Calculated properties

| crystal | space group | system | functional | remark | result |
|---|---|---|---|---|---|
| tetragonal NiPt2Ru3 | P4/mmm, no. 123 | +1.5% biaxial strain in the (100) plane, other dimensions held | HSE06 | - | softest optical mode frequency at q = 0 (negative if unstable) 85.60 1/cm |
| rhombohedral CuF3 | R-3c, no. 167 | +2.4% biaxial strain in the (10-10) plane, other dimensions held | PBEsol | - | softest optical mode frequency at q = 0 (negative if unstable) 69.38 1/cm |
| trigonal In3Pd2 | P-3m1, no. 164 | +2.4% uniaxial strain along [0001], other dimensions held | HSE06 | - | softest optical mode frequency at q = 0 (negative if unstable) 85.96 1/cm |
| LuO3 | Cmcm | +1% biaxial strain in the (001) plane | PBEsol | - | softest optical mode frequency at q = 0 (negative if unstable) -218.0 1/cm |
| trigonal Br6IrK2Li | P-3m1, no. 164 | - | PBEsol | - | softest optical mode frequency at q = 0 (negative if unstable) -27.00 1/cm; average high-frequency dielectric constant 3.562; polarization-averaged long-wavelength refractive index 1.887; birefringence (ne − no) -0.032 |
| TiWMoAl | F-43m | - | PET-OMAD-S (machine-learned potential) | - | softest optical mode frequency at q = 0 (negative if unstable) 129.2 1/cm |
| Ti3TaCoAl5 | P4mm | - | EAM (force field) | doubtful: it relaxed to a cell whose proportions differ from the given one's by over 8% | softest optical mode frequency at q = 0 (negative if unstable) 32.50 1/cm |
| orthorhombic LiMgO4V | Cmcm, no. 63 | at 5 GPa | HSE06 | - | softest optical mode frequency at q = 0 (negative if unstable) 115.7 1/cm |
| monoclinic Ag5Sn | C2, no. 5 | - | PBEsol | - | softest optical mode frequency at q = 0 (negative if unstable) 69.74 1/cm |
| Ti4ZrCu | P4/mmm | - | SevenNet-l3i5 (machine-learned potential) | doubtful: it relaxed to a cell whose proportions differ from the given one's by over 8% | softest optical mode frequency at q = 0 (negative if unstable) 62.76 1/cm |
| monoclinic GeOP2Ti | Cc, no. 9 | - | r2SCAN | - | softest optical mode frequency at q = 0 (negative if unstable) 79.83 1/cm |
| SrPdCuGe2 | I-4m2 | - | r2SCAN | - | softest optical mode frequency at q = 0 (negative if unstable) 41.90 1/cm |